Computed values

Mg2ZnO3 (space group Immm) was studied in DFT-HSE06, where its formation energy per atom equals -2.3 eV/atom. CuSe3TeTl (space group Cmcm) was studied in r2SCAN+rVV10, where its R at λ = 450 nm equals 48 %, its R at λ = 550 nm equals 50 %, its R at λ = 633 nm equals 54 % and its R at λ = 650 nm equals 54 %. GeRu2Si (space group Fm-3m) (1 + 1 superlattice) was studied in PET-MAD-S 1.6 (machine-learned potential), where its formation energy per atom equals -0.4 eV/atom. Within DFT-r2SCAN, CNNbTa (space group R-3m) (+3.6% uniaxial strain along [0001]) is found to have a calculated bandgap of 0.0 eV. Within DFT-r2SCAN, Cu3TeS3F (space group R3m) is found to have a max. longitudinal piezo coefficient e of 0.32 C/m², a maximum longitudinal piezoelectric strain constant of 8.3 pC/N, a max. shear d coefficient of 19.9 pC/N, a hydrostatic piezoelectric strain coefficient (magnitude) of 1.7 pC/N, a longitudinal piezoelectric g constant maximised over direction of 66.0 mV m/N and a maximum thickness-mode electromechanical coupling coefficient k_t² of 0.8 %. Within DFT-r2SCAN, BrCl3Li2Na2 (space group P4/mmm) is found to have an average high-frequency dielectric constant of 2.664, an orientationally averaged refractive index in the long-wavelength limit of 1.632 and a refractive index difference n_e − n_o of 0.000. When Al3Zr4 (P6/mmm) is measured, the resistivity is 105.6 μΩ cm (293 K). Al3Zr4 (space group P6/mmm) was studied in DFT-r2SCAN, where its electrical resistivity at 300 K equals 23 uOhm cm. Within DFT-r2SCAN, Cu6Ga6Sn (space group Immm) is found to have an optical absorption per unit volume of a small spherical particle in water between 400 and 700 nm of 8.2 μm²/μm³ and an optical absorption per unit volume of a small spherical particle in water between 700 and 1350 nm of 2.0 μm²/μm³. AuNiSi2Y (space group I-4m2) was studied in DFT-r2SCAN, where its K_0 equals 138 GPa. The (110) surface plane of alpha-AlBaF5 (half a layer of F termination above F, from the bulk band edges) was studied in DFT-HSE06, where its surface electron affinity χ equals 0.4 eV. Within DFT-r2SCAN, PdSn2Ti8 (space group C2/m) is found to have a shear modulus of elasticity of 46.1 GPa, a modulus of elasticity of 122 GPa, a Poisson ratio (ν) of 0.32, a mass density of 6.21 g/cm³, a bulk modulus B of 115 GPa and an A^U of 1.5. DyIr3B2 (space group P6/mmm) was studied in DFT-r2SCAN, where its mean ε2 over 800–2500 nm (interband only, no Drude term) equals 30. MnO7TeV2 (space group P-1) was studied in r2SCAN+U, where its u_rms(Te) along a at 298 K equals 0.081 Å, its root mean square displacement (RMSD) of Te along the crystallographic b axis at 298 K equals 0.082 Å, its Te c-axis RMS displacement at 298 K equals 0.079 Å, its u_rms(O) along a at 298 K equals 0.090 Å, its root mean square displacement (RMSD) of O along the crystallographic b axis at 298 K equals 0.093 Å and its O c-axis RMS displacement at 298 K equals 0.094 Å. Within WC, Zr substituting for La (site 1 of 2) in La2TaNbO8 (space group P2) (1 in 4) is found to have a total magnetic moment per cell of 0.991 μB and a largest on-site spin moment of 0.666 μB. Within DFT-r2SCAN, the interface between TiRh3 and Ge(111) is found to have an interfacial energy σ of 0.18 J/m2. Within vdW-DF-cx, Au2Ga2MgSr (space group P-3m1) is found to have a formation energy per atom of -0.6 eV/atom.